DFT results

Compound  Functional  Remark  Magnetic moment [μB per formula unit]
tetragonal ErOCl  PBEsol  another spin order may be lower  3.0